Calculated properties

PW91 predicts that LiGaHf2O6 in Pmm2 has a volume of the conventional unit cell of 138.5 Å³ and a number of atoms in the cell of 10.

DFT (r2SCAN) predicts that ZnAlPSe in #55 has a volume of the conventional unit cell of 351.7 Å³ and a number of atoms in the cell of 16.

DFT (LDA) gives CaLaPdCu in #216 a volume of the conventional unit cell (Z = 4) of 341.8 Å³.

DFT (r2SCAN) gives CaCoPdGe$_2$ in #119 a volume of the conventional unit cell (10 atoms) of 176.6 Å³ and a volume per atom of 17.66 Å³.

DFT-PBEsol gives HgAlBSnO$_6$ in #146 a volume of the conventional unit cell (hexagonal axes, Z = 3) of 355.7 Å³.

DFT (r2SCAN) predicts that Zr4Ni3Cu in Pmm2 has a volume of the conventional unit cell of 134.4 Å³ and a number of formula units Z of 1.

PET-OMat-S (machine-learned potential) predicts that MoFe4 in Fmmm has a volume of the conventional unit cell of 246.4 Å³ and a number of atoms in the cell of 20.

DFT (LDA) gives tetragonal lead titanium oxide in #99 a volume of the conventional unit cell (Z = 1) of 60.40 Å³ and a volume per atom of 12.08 Å³.

r2SCAN+SOC predicts that LaRh$_2$Si$_2$N in #139 has a volume of the conventional unit cell (12 atoms) of 190.2 Å³.

BLYP predicts that cubic magnesium peroxide has a volume of the conventional unit cell of 119.3 Å³ and a number of atoms in the cell of 12.

PET-OMAD-S (machine-learned potential) gives Zr$_6$CN$_3$ in #146 a volume of the conventional unit cell (hexagonal axes) of 428.1 Å³ and a number of atoms in the cell of 30.

SevenNet-l3i5 (machine-learned potential) predicts that Li2CdPbO4 in Cmmm has a volume of the conventional unit cell of 190.3 Å³ and a number of formula units Z of 2.

r2SCAN+rVV10 gives C$_{30}$H$_{34}$N$_8$O$_8$ in #2 a volume of the conventional unit cell (80 atoms) of 718.4 Å³.

MACE-MPA-0 (machine-learned potential) gives Ni3Pd3Sn2 in Pmm2 a volume of the conventional unit cell (Z = 1) of 118.6 Å³ and a volume per atom of 14.83 Å³.

DFT (r2SCAN) predicts that Ca$_2$VIr$_3$ in #194 has a volume of the conventional unit cell of 210.1 Å³, a number of formula units Z of 2 and a volume per atom of 17.51 Å³.

DFT (r2SCAN) gives La$_3$AlO in #221 a volume of the conventional unit cell (Z = 1) of 127.4 Å³.